| crystal | space group | case | functional | ω at 50% κph accumulation [cm^-1] | ω at 90% κph accumulation [cm^-1] |
|---|---|---|---|---|---|
| Na2PdO3 | C2/m, no. 12 | at a temperature of 300 K | r2SCAN | 100 | 222 |
| Ca4MgSi2N6 | Fddd, no. 70 | at a temperature of 600 K | r2SCAN | 174 | 461 |
| Ca2Hf3S8 | C2/m, no. 12 | at a temperature of 600 K | r2SCAN | 35 | 100 |
| TlRe3Se4Cl2 | P-1, no. 2 | at a temperature of 300 K | r2SCAN+rVV10 | 21 | 146 |
| Sr2MgBi2 | Cmc21, no. 36 | at a temperature of 600 K | r2SCAN+rVV10 | 28 | 68 |
| LaFeTeO6 | P-31c | at 600 K | r2SCAN+U | 63 | 272 |
| Cu2MgSiSe3S | Cm, no. 8 | at a temperature of 600 K | r2SCAN | 31 | 72 |
| Mn5O9F | P1 | at 600 K | r2SCAN+U+rVV10 | 96 | 243 |